Crystal; Symmetry; Theory; Energy of formation [eV/atom]
Cu2ZnSiTeS3; Cm, No. 8; r²SCAN; -0.5